Simulation summary

Sc₃AsN (Cmcm) was studied in r²SCAN, where its volume of the conventional unit cell (Z = 4) equals 329.0 Å³.
B2 VRu (Pm3̄m) was studied in LDA, where its volume of the conventional unit cell equals 25.70 Å³, its number of formula units Z equals 1 and its volume per atom equals 12.85 Å³.
Y₄SiAsSe₂ (P2/m) was studied in r²SCAN, where its volume of the conventional unit cell (Z = 1) equals 197.1 Å³.
bcc iridium was studied in LDA, where its volume of the conventional unit cell equals 28.51 Å³ and its number of atoms in the cell equals 2.
trititanium pentaoxide (C2/m) was studied in r²SCAN, where its volume of the conventional unit cell equals 170.2 Å³ and its number of atoms in the cell equals 16.
kyawthuite (BiSbO4) (C2/c) was studied in HSE06, where its volume of the conventional unit cell equals 317.5 Å³, its number of formula units Z equals 4 and its volume per atom equals 13.23 Å³.
Cs₂KRbCa₄Sb₄ (I4mm) was studied in GGA-PBEsol, where its volume of the conventional unit cell (24 atoms) equals 972.5 Å³.
strontium magnesium tetrafluoride (P4/mmm) was studied in PET-OMat-S (machine-learned potential), where its volume of the conventional unit cell equals 81.25 Å³, its number of formula units Z equals 1 and its volume per atom equals 13.54 Å³.
Within r²SCAN, MgZn₃S₄ (P4̄m2) is found to have a volume of the conventional unit cell (8 atoms) of 162.5 Å³.
RbClF (I4/mmm) was studied in HSE03, where its volume of the conventional unit cell equals 308.6 Å³ and its number of formula units Z equals 4.
Within HSE06, MoWN₄ (P6̄m2) is found to have a volume of the conventional unit cell of 112.0 Å³ and a number of formula units Z of 2.
CuAgSb2 (Pm) was studied in PET-OMat-S (machine-learned potential), where its volume of the conventional unit cell equals 84.53 Å³, its number of formula units Z equals 1 and its volume per atom equals 21.13 Å³.
Within r²SCAN, Ca₄H₆BrCl (C2/m) is found to have a volume of the conventional unit cell (24 atoms) of 348.2 Å³.
Within rev-vdW-DF2, SnGe3AsS2Cl (Pm) is found to have a volume of the conventional unit cell (8 atoms) of 188.6 Å³.
Ga₄AlN₅ (I4̄m2) was studied in GGA-PBE, where its volume of the conventional unit cell (20 atoms) equals 230.7 Å³ and its volume per atom equals 11.54 Å³.
Cu₁₂As₄S₁₃ (I4̄3m) was studied in PET-OMAD-S (machine-learned potential), where its volume of the conventional unit cell equals 1015 Å³, its number of formula units Z equals 2 and its volume per atom equals 17.49 Å³.